Calculated properties

MgCd2Ge3As6 (C2)
functional: r2SCAN+SOC
unit-cell volume (24 atoms): 601.9 Å³

tetragonal Hg₂Pb₃S₄Se (I4̄m2, no. 119)
functional: r²SCAN
unit-cell volume (Z = 2): 645.7 Å³
volume per atom: 32.28 Å³